First-principles data

arsenene monolayer/Td-MoTe2 by r²SCAN+rVV10 with HSE06 band edges (remark: this method failed a lab check: a barrier's change between two contacts, against spectra) => electron barrier 1.211 eV, hole barrier 0.894 eV
Ti2AlC(0001)/cubic CuI(110) stack by r²SCAN+rVV10 with HSE06 band edges (remark: this method failed a lab check: a barrier's change between two metals on one substrate) => electron barrier 0.959 eV, hole barrier 1.60 eV
P63/mmc Mg(0001) on Pnma CaSnO3(001), fit 3 by r²SCAN+rVV10 with HSE06 band edges (remark: this method failed a lab check: a barrier's change between two metals on one substrate) => electron barrier -0.157 eV, hole barrier 4.37 eV
NbAu2(11-20)/Ca3Ti2O7(100) stack by r²SCAN+rVV10 with HSE06 band edges (remark: this method failed a lab check: a barrier's change between two metals on one substrate) => electron barrier 0.78 eV, hole barrier 3.26 eV
ZrGe on SiGe(001) by r²SCAN with HSE06 band edges => electron barrier 0.74 eV, hole barrier 0.30 eV
Ga2AsSb(001) with a Cu overlayer by r²SCAN with HSE06 band edges (remark: this method failed a lab check: a barrier's change between two contacts on one III–V crystal; this method failed a lab check: a barrier's change between two nitrides or other such compounds on Si or Ge) => electron barrier 0.16 eV, hole barrier 0.25 eV
GaN(0001) with a TaCr2 overlayer by r²SCAN with HSE06 band edges (remark: this method failed its lab check) => electron barrier 0.19 eV, hole barrier 2.96 eV
AlAs(001) with a Zr5Si3 overlayer by r²SCAN with HSE06 band edges (remark: this method failed a lab check: a barrier's change between two contacts on one III–V crystal; this method failed a lab check: a barrier's change between two nitrides or other such compounds on Si or Ge) => electron barrier 0.59 eV, hole barrier 1.40 eV
Ti6O(0001)/Li3Sb(110) stack, coincidence cell 2 by r²SCAN+rVV10 with HSE06 band edges (remark: this method failed a lab check: a barrier's change between two metals on one substrate) => electron barrier 0.0889 eV, hole barrier 0.939 eV
monolayer arsenene on Cr(100) by r²SCAN+rVV10 with HSE06 band edges (remark: the sheet didn't stay whole; this method failed a lab check: a barrier's change between two contacts, against spectra) => electron barrier 1.262 eV, hole barrier 0.843 eV
InGaP2(001) with a NbGa3 overlayer by r²SCAN with HSE06 band edges (remark: this method failed its lab check) => electron barrier 0.79 eV, hole barrier 0.94 eV
TiRu(110)/CuInTe2(110) stack by r²SCAN+rVV10 with HSE06 band edges (remark: this method failed a lab check: a barrier's change between two metals on one substrate) => electron barrier 0.0677 eV, hole barrier 0.764 eV